Calculated properties

AgGaSe2 (space group P3m1) by PET-MAD-S 1.6 (machine-learned potential) => unit cell volume (4 atoms) 87.38 Å³
C₇H₇ClO₄ (space group P1̄) by HSE06+D3 => unit cell volume (38 atoms) 391.8 Å³
ScGaP₂O₈ (space group P4̄) by PBEsol => unit cell volume (12 atoms) 206.4 Å³
BaTaS₃ (space group P6₃/mmc) by r²SCAN => unit cell volume 236.6 Å³, number of atoms in the cell 10
Pd₃Ni₃GeSi₅ (space group P4mm) by HSEsol => unit cell volume 152.2 Å³, number of atoms in the cell 12
Ni₃In₂ (space group R3̄m) by PET-OMat-S (machine-learned potential) => unit cell volume (hexagonal axes, 30 atoms) 464.7 Å³
Ba4Pt (space group Pm-3m) by HSE06 => unit cell volume (5 atoms) 262.9 Å³, volume per atom 52.59 Å³
K₁₆Zn₈OTe₁₅ (space group Pmn2₁) by r2SCAN+rVV10 => unit cell volume 2692 Å³, number of formula units Z 2
zircon ScVO₄ by PBEsol => unit cell volume (Z = 4) 278.7 Å³, volume per atom 11.61 Å³
Li₃BN₂ (space group C2/c) by r²SCAN => unit cell volume (Z = 4) 221.5 Å³, volume per atom 9.230 Å³
AsN3S20Cl4 (space group P1) by r2SCAN+D4 => unit cell volume (Z = 1) 772.0 Å³
CaCuP (space group P6₃/mmc) by PBEsol => unit cell volume 107.0 Å³, number of atoms in the cell 6
Mo₃ReS₅TeSe₂ (space group Pm) by rev-vdW-DF2 => unit cell volume 232.2 Å³, number of formula units Z 1
Bi4Se3SI4 (space group Pm) by PET-MAD-S 1.6 (machine-learned potential) => unit cell volume 412.7 Å³, number of formula units Z 1
CdRuNiPb (space group F4̄3m) by HSE06 => unit cell volume 261.3 Å³, number of atoms in the cell 16
LaGd₃Ta₁₂O₃₆ (space group Cm) by r²SCAN => unit cell volume 1323 Å³, number of formula units Z 2
Sc₂N (space group Fd3̄m) by r2SCAN+rVV10 => unit cell volume (48 atoms) 757.4 Å³
Hf2B2O7 (space group Pnma) by r²SCAN => unit cell volume (Z = 4) 426.4 Å³
CaBe₂N₂ (space group I4/mcm) by mBEEF => unit cell volume 213.8 Å³, number of atoms in the cell 20, volume per atom 10.69 Å³
ScTaB2 (space group Pmn21) by PBEsol => unit cell volume 94.84 Å³, number of formula units Z 2
LaScVAsO₈ (space group I4̄m2) by PBEsol => unit cell volume (Z = 2) 319.9 Å³, volume per atom 13.33 Å³
WVC (space group I4̄m2) by r²SCAN => unit cell volume (Z = 4) 141.4 Å³
θ-TaN (space group P-6m2) by MS2 => unit cell volume (Z = 1) 21.38 Å³
YInTe₂ (space group Amm2) by LDA => unit cell volume (8 atoms) 216.0 Å³